DFT results

Sr6YRhB6O18 (space group R-3) by DFT-r2SCAN -> electric field gradient V_zz at Sr 5.08 ×10²¹ V/m², Sr-site field-gradient asymmetry parameter 0.98, magnitude of the Sr quadrupole coupling constant 37.5 MHz, highest-frequency Sr NQR line 5.73 MHz, electric field gradient V_zz at Y -4.95 ×10²¹ V/m², Y-site field-gradient asymmetry parameter 0.00
C2N2Se2 (space group P212121) by MN12-SX -> calculated minimum direct band gap 3.551 eV
Co2HfSi2 (space group I4/mmm) by DFT-r2SCAN -> E_f -0.69 eV per atom
In2ScLiCl6 (space group Fm-3m) by DFT-HSE06 -> calculated minimum direct band gap 4.31 eV, calculated band gap in the presence of spin-orbit coupling 4.18 eV
Au(001) on Li3PO4(010) (lithiophosphate structure) by r²SCAN+rVV10 (remark: this method failed a lab check: a work of adhesion's change between two substrates) -> interfacial cleavage energy 0.580 J/m^2, adhesion energy W_ad (capped at twice the metal's surface energy) 0.583 J/m^2, equilibrium contact angle 126 degrees
Nb2AgLaO7 (space group I-4m2) by DFT-r2SCAN -> m*_DOS (electrons) 1.4 m0, N_C (300 K) 4.3e+19 cm^-3, energy separation to the next conduction band 0.04 eV, effective mass (holes) 4.4 m0, hole DOS effective mass 10 m0, valence-band effective DOS at room temperature 8.4e+20 cm^-3
Lu4Ba3O9 (space group R32) by DFT-PBEsol (remark: without LO-TO splitting) -> highest-frequency Γ mode without LO–TO splitting 677 cm-1
ScAgSrTe3 (space group P21/m) by r²SCAN+rVV10 shifted to the HSE06 gap -> refractive index at 589 nm for light polarized at 34° to a 3.36, RI at 589 nm (along b) 3.60, refractive index (589 nm, 49° from c) 3.74